P4/mmm PdHg(111)/C2/m TiO(20-1) junction | r²SCAN+rVV10 | W_sep: 2.37 J m⁻² | shortest nearest-neighbour distance across the interface: 2.28 Å | contact potential difference Φ(PdHg) − Φ(TiO): 1.73 eV
Mg2Rh2B [Cmmm] | r2SCAN | per-atom electron population of the occupied Rh(4d) states: 8.5 | occupied Rh 4d band center relative to the Fermi level: -3.00 eV | per-atom electron population of the occupied B(2p) states: 2.6 | occupied B 2p band center relative to the Fermi level: -4.56 eV